First-principles data

r²SCAN+U+rVV10 run on K4VBr6 (Im-3m) finished: formation enthalpy = -1.72 eV/atom
DD-RSH-CAM with spin-orbit coupling run on MgIn2Se2S2 (R-3m) finished: theoretical VBM–CBM gap = 2.62 eV
DFT-r2SCAN run on alpha-cesium orthomolybdate (Pnma) finished: ε(0) = 7.3
DFT-r2SCAN run on GaBAs2 (R3m), +1.6% biaxial strain in the (0001) plane finished: theoretical minimum vertical band gap = 0.463 eV
DFT-r2SCAN run on GdLuSeS (R3m) finished: formation enthalpy = -2.05 eV/atom
DFT-PBEsol run on Nb2VCN2 (P-6m2) finished: formation enthalpy = -0.92 eV/atom
r²SCAN+U run on Cs3Na2Ni2F12 (Cm) finished: theoretical VBM–CBM gap = 0.92 eV
DFT-PBE run on tristrontium tellurate (Sr3TeO6) (P2_1/c) finished: theoretical VBM–CBM gap = 3.08 eV
DFT-HSE06 run on Li2Hg2GePo5 (C2) finished: theoretical direct band gap = 0.53 eV, ρ = 7.27 g/cm³
DFT-r2SCAN run on In2Sn (I4/mmm) finished: ρ = 7.22 g/cm³, atomization energy per atom = 2.61 eV/atom, DOS at E_F = 0.44 per eV per atom
r²SCAN+D4 run on Hg4SF2 (Pnn2) finished: ρ = 9.88 g/cm³, decomposition energy (negative if stable) = 51 meV/atom
ΔSCF r²SCAN run on negatively charged NV center in cubic SiC with Sn at three cap sites and strain components of −2%, −2% and +2% finished: zero-phonon transition energy = 1.025 eV
r²SCAN+rVV10 run on NiGa2Se4 (I4/m) finished: theoretical direct band gap = 1.22 eV
DFT-PBE run on CrMnGeC (P6_3mc) finished: mean atomic volume = 11.2 Å^3/atom
DFT-PBE run on monoclinic zirconium(IV) oxide finished: ρ = 5.67 g/cm³, decomposition energy (negative if stable) = -325 meV/atom, atomization energy per atom = 7.57 eV/atom; vs experimental value: density = 5.7 g/cm³ (monoclinic, given as specific gravity), cohesive energy = 7.63 eV per atom (monoclinic, atomization enthalpy at 298 K, thermochemical cycle)
an optimally tuned hybrid with spin-orbit coupling run on elpasolite Cs2NaScF6 (Fm-3m) finished: theoretical VBM–CBM gap = 12.18 eV
r²SCAN+rVV10 run on RbFe2P2 (I4/mmm) finished: ρ = 4.26 g/cm³, decomposition energy (negative if stable) = -35 meV/atom, atomization energy per atom = 4.03 eV/atom, DOS at E_F = 0.41 per eV per atom
PET-MAD-S 1.6 (machine-learned potential) run on TiAgAl2 (P4/mmm) finished: min. optical phonon freq. at Γ (imag. as negative) = 105.1 cm⁻¹
SevenNet-0 (machine-learned potential) run on CuZnSe2 (R3m) finished: c44 = 10.40 GPa, ν_H = 0.403, longitudinal wave speed c_L in a polycrystal = 3.802 km s⁻¹, transverse sound velocity v_t of the polycrystalline aggregate = 1.532 km s⁻¹, θ_D from elastic constants = 183.3 K
DFT-r2SCAN run on RhPdPt2H (R3m) (remark: the magnetic order is undecided) finished: maximum local moment m_max = 0.65 μB, magnetic polarization J = 0.33 T, modulus of the electron spin polarization P(E_F) = 20 %, energy of the lowest non-ferromagnetic order relative to the ferromagnetic state = 1 meV per magnetic atom
r²SCAN with spin-orbit coupling run on BaTlBi (P3m1) finished: electronic band gap (r2SCAN meta-GGA, SOC included) = 0.19 eV, topological E_g (r2SCAN) = 0.00 eV
DFT-r2SCAN run on YCo4B4 (P4_2/n) finished: K_0 = 233 GPa
PBEsol, Reuss's bound at 300 K run on CeRh4B4 (P4_2/nmc) finished: bulk modulus in the Reuss approximation at 300 K calculated with the PBEsol functional = 239.5 GPa
r²SCAN+rVV10 run on PdSe6Br2 (P-1) finished: magnetization M = 0.00 μB per atom